PBEsol gives the Ca-Y-Bi compound CaY3Bi4 (space group P2/c, #13) a unit cell volume (16 atoms) of 495.2 Å³.
r2SCAN+U predicts that FeMnP2O7 (space group Pc, #7) has a unit cell volume (22 atoms) of 378.4 Å³.
r²SCAN predicts that Y3CoZn2 (space group P4/mmm) has a unit cell volume (Z = 1) of 129.9 Å³.
HSE06 gives L12 ZnPt3 (space group Pm-3m) a volume of the conventional unit cell of 58.89 Å³ and a number of formula units Z of 1.
r²SCAN predicts that the potassium neodymium tungsten oxide KNdW2O8 (space group C2/m, #12) has a unit cell volume of 670.1 Å³ and a number of atoms in the cell of 48.
rev-vdW-DF2 predicts that the Nb-Mo compound Nb2Mo (space group Cmcm, #63) has a volume of the conventional unit cell (Z = 4) of 204.1 Å³.
r²SCAN gives the nickel indium antimonide Ni3In2Sb2 (space group C2/m, #12) a conventional cell volume of 252.4 Å³, a number of atoms in the cell of 14 and a volume per atom of 18.03 Å³.
LDA gives the Ba-Ca-Pt compound BaCaPt (space group Pnma, #62) a unit cell volume of 336.2 Å³, a number of atoms in the cell of 12 and a volume per atom of 28.02 Å³.
PET-OMAD-S (machine-learned potential) predicts that the Ca-In-Bi compound Ca2In2Bi3 (space group C2/m, #12) (remark: doubtful: it relaxed to a cell whose proportions differ from the given one's by over 8%) has a unit-cell volume (Z = 2) of 451.9 Å³ and a volume per atom of 32.28 Å³.
r²SCAN predicts that CaGeO3 (space group I4/mcm, #140) has a cell volume of 206.8 Å³ and a number of atoms in the cell of 20.
r²SCAN gives Ru2Nb2C3 (space group P-1) a conventional cell volume (Z = 1) of 83.36 Å³.
r²SCAN predicts that β-LuBO3 has a volume of the unit cell (hexagonal axes, 30 atoms) of 340.2 Å³.